First-principles data

- TiTa₂AgZnSn₂Ge (No. 129): r2SCAN total magnetic moment 0.00 μB per formula unit
- TiCoGe (No. 189): r2SCAN (remark: doubtful: it relaxed to a cell whose proportions differ from the given one's by over 8%; other calculations of this phase find no net moment) total magnetic moment 1.58 μB per formula unit